DFT (r2SCAN) run on La₆Co₃Te (space group #11) finished: mean Bader charge (La) = 1.02 e, mean Bader charge (Co) = -1.59 e, mean Bader charge (Te) = -1.36 e
DFT (r2SCAN) run on La2CoAgGa (space group P21/m) finished: mean Bader charge (La) = 1.27 e, mean Bader charge (Co) = -0.85 e, mean Bader charge (Ag) = -1.11 e, mean Bader charge (Ga) = -0.59 e
DFT (r2SCAN) run on CuZrNS (space group R-3m) finished: mean Bader charge (Cu) = 0.50 e, mean Bader charge (Zr) = 2.32 e, mean Bader charge (N) = -1.69 e, mean Bader charge (S) = -1.13 e
DFT (r2SCAN) run on Sc₄CoIr₂Zn (space group #166) finished: mean Bader charge (Sc) = 1.55 e, mean Bader charge (Co) = -0.85 e, mean Bader charge (Ir) = -2.37 e, mean Bader charge (Zn) = -0.63 e